Calculated properties

When MgV2Br6 [C2/m] is calculated with r2SCAN+U+rVV10, the formation energy is -1.38 eV/atom.